Simulation summary

Q: What does DFT-PBEsol give for Cs₅F₄Cl [C2/m, no. 12]?
A: The volume of the unit cell is 582.2 Å³ and the number of formula units Z is 2.

Q: What does PET-OMat-S (machine-learned potential) give for ZrSc₅GaTe₂ [Amm2, no. 38]?
A: The volume of the unit cell (Z = 2) is 406.7 Å³.

Q: What does DFT-PBEsol give for Fr₂RbBiH₂F₄ [I4/mmm, no. 139]?
A: The volume of the unit cell (Z = 2) is 468.6 Å³.

Task: estimate the DFT (r2SCAN) result for Np₂AsN₂ [P3̄m1, no. 164].
Answer: volume of the unit cell 86.55 Å³, number of formula units Z 1 and volume per atom 17.31 Å³